Calculated properties

We ran HSE06+SOC on P6 Sn2 Sr5 in Pbam, no. 55 and found that its intrinsic electrical conductivity in the a direction divided by the relaxation time at 600 K is 0.00012 ×10¹⁸ per Ω m s, its intrinsic electrical conductivity in the a direction divided by the relaxation time at 900 K is 0.0048 ×10¹⁸ per Ω m s, its relaxation-time-normalized electrical conductivity of the undoped crystal parallel to the b axis at 600 K is 0.00016 ×10¹⁸ per Ω m s, its relaxation-time-normalized electrical conductivity of the undoped crystal parallel to the b axis at 900 K is 0.0071 ×10¹⁸ per Ω m s, its ratio of c-axis electrical conductivity to relaxation time at 600 K without doping is 0.00068 ×10¹⁸ per Ω m s and its ratio of c-axis electrical conductivity to relaxation time at 900 K without doping is 0.033 ×10¹⁸ per Ω m s.
We ran HSE06+SOC on PbSb2Te4 in R-3m and found that its intrinsic electrical conductivity in the a direction divided by the relaxation time at 300 K is 0.066 ×10¹⁸ per Ω m s, its intrinsic electrical conductivity in the a direction divided by the relaxation time at 600 K is 0.70 ×10¹⁸ per Ω m s, its intrinsic electrical conductivity in the a direction divided by the relaxation time at 900 K is 2.3 ×10¹⁸ per Ω m s, its ratio of c-axis electrical conductivity to relaxation time at 300 K without doping is 0.0071 ×10¹⁸ per Ω m s, its ratio of c-axis electrical conductivity to relaxation time at 600 K without doping is 0.090 ×10¹⁸ per Ω m s and its ratio of c-axis electrical conductivity to relaxation time at 900 K without doping is 0.44 ×10¹⁸ per Ω m s.
We ran r2SCAN+SOC on Ga1 Ge1 S1 in R-3m, no. 166 (remark: The undoped crystal's own electrons and holes change the coefficient by 10 μV/K or more up to 10¹⁸ per cm³ at 600 K and up to 10¹⁹ at 900 K, and the second set's often at heavier doping and lower temperature too. Those values, of which some even have their sign reversed, hang on the gap, and on giving electrons and holes the same relaxation time. r2SCAN usually makes a gap too narrow. HSE06 gives these bands a gap of 0.67 eV) and found that its intrinsic conductivity normalised by the relaxation time τ at 300 K is 0.0023 ×10¹⁸ per Ω m s, its intrinsic conductivity normalised by the relaxation time τ at 600 K is 0.13 ×10¹⁸ per Ω m s and its intrinsic conductivity normalised by the relaxation time τ at 900 K is 0.60 ×10¹⁸ per Ω m s.
We ran HSE06+SOC on Sb1 Se3 Y1 in P2_1/m, no. 11 and found that its σ/τ in the direction of maximum conductivity at zero doping and T = 600 K is 3.8e-05 ×10¹⁸ per Ω m s, its σ/τ in the direction of maximum conductivity at zero doping and T = 900 K is 0.0043 ×10¹⁸ per Ω m s, its undoped conductivity-to-relaxation-time ratio in the second most conductive principal direction at 600 K is 2.8e-05 ×10¹⁸ per Ω m s, its undoped conductivity-to-relaxation-time ratio in the second most conductive principal direction at 900 K is 0.0026 ×10¹⁸ per Ω m s, its σ3/τ (undoped, 600 K) is 9.5e-06 ×10¹⁸ per Ω m s and its σ3/τ (undoped, 900 K) is 0.00079 ×10¹⁸ per Ω m s.
We ran r2SCAN+SOC on Mg1 N2 Sn1 in Pna2_1, no. 33 and found that its intrinsic electrical conductivity in the a direction divided by the relaxation time at 900 K is 0.00040 ×10¹⁸ per Ω m s, its relaxation-time-normalized electrical conductivity of the undoped crystal parallel to the b axis at 900 K is 0.00038 ×10¹⁸ per Ω m s and its ratio of c-axis electrical conductivity to relaxation time at 900 K without doping is 0.00046 ×10¹⁸ per Ω m s.
We ran HSE06+SOC on K2Se2 in P-62m and found that its intrinsic conductivity normalised by the relaxation time τ at 900 K is 0.0010 ×10¹⁸ per Ω m s.
We ran r2SCAN+SOC on Bi1 Mg1 Sb1 Sr2 in Cmc2_1, no. 36 (remark: The undoped crystal's own electrons and holes change the coefficient by 10 μV/K or more up to 10¹⁸ per cm³ at 900 K, and the second set's often at heavier doping and lower temperature too. Those values hang on the gap, and on giving electrons and holes the same relaxation time. r2SCAN usually makes a gap too narrow. HSE06 gives these bands a gap of 0.88 eV) and found that its intrinsic electrical conductivity in the a direction divided by the relaxation time at 600 K is 0.0048 ×10¹⁸ per Ω m s, its intrinsic electrical conductivity in the a direction divided by the relaxation time at 900 K is 0.10 ×10¹⁸ per Ω m s, its relaxation-time-normalized electrical conductivity of the undoped crystal parallel to the b axis at 600 K is 0.0010 ×10¹⁸ per Ω m s, its relaxation-time-normalized electrical conductivity of the undoped crystal parallel to the b axis at 900 K is 0.023 ×10¹⁸ per Ω m s, its ratio of c-axis electrical conductivity to relaxation time at 600 K without doping is 0.0015 ×10¹⁸ per Ω m s and its ratio of c-axis electrical conductivity to relaxation time at 900 K without doping is 0.034 ×10¹⁸ per Ω m s.
We ran HSE06+SOC on As1 P3 Sn2 Zn2 in C2, no. 5 and found that its σ/τ in the direction of maximum conductivity at zero doping and T = 900 K is 0.0010 ×10¹⁸ per Ω m s, its undoped conductivity-to-relaxation-time ratio in the second most conductive principal direction at 900 K is 0.00093 ×10¹⁸ per Ω m s and its σ3/τ (undoped, 900 K) is 0.00082 ×10¹⁸ per Ω m s.
We ran HSE06+SOC on Ag2 Ge1 Hg1 Se2 Te2 in C2, no. 5 and found that its σ/τ in the direction of maximum conductivity at zero doping and T = 300 K is 0.00014 ×10¹⁸ per Ω m s, its σ/τ in the direction of maximum conductivity at zero doping and T = 600 K is 0.032 ×10¹⁸ per Ω m s, its σ/τ in the direction of maximum conductivity at zero doping and T = 900 K is 0.26 ×10¹⁸ per Ω m s, its undoped conductivity-to-relaxation-time ratio in the second most conductive principal direction at 300 K is 0.00011 ×10¹⁸ per Ω m s, its undoped conductivity-to-relaxation-time ratio in the second most conductive principal direction at 600 K is 0.029 ×10¹⁸ per Ω m s and its undoped conductivity-to-relaxation-time ratio in the second most conductive principal direction at 900 K is 0.25 ×10¹⁸ per Ω m s.